First-principles data

crystal & space group & case & theory & result \\
\hline
orthorhombic Ca$_3$SiO & Imma & XPS O 1s signal & HSE06 hybrid DFT & electron binding energy with the valence band edge E$_v$ taken as zero 529.66 eV \\
tetragonal SnHfO$_4$ & I-4m2 & XPS O 1s signal, reference: IrO2, in space group 136 & r2SCAN meta-GGA & electron binding energy with the valence band edge E$_v$ taken as zero 527.92 eV; chemical shift of the core level -2.08 eV; initial-state BE shift -3.83 eV; screening contribution to ΔE$_B$ 1.75 eV \\